DFT-r2SCAN run on YPd6Zn5 (Cmmm) finished: plasma frequency = 4.77 eV, rms Fermi velocity = 6.76 ×10⁵ m/s, resistivity times mean free path = 15.6 ×10⁻¹⁶ Ω m², lowest plasma frequency = 4.05 eV, highest plasma frequency = 5.84 eV, resistivity times mean free path along best axis = 10.8 ×10⁻¹⁶ Ω m²
r2SCAN+U+rVV10 shifted to the HSE06 gap run on CrNp2Cl8 (C2/m) finished: refractive index at 589 nm (at 27° from c) = 1.85, refractive index at 589 nm (at 32° from a) = 1.94, refractive index at 589 nm (along b) = 2.03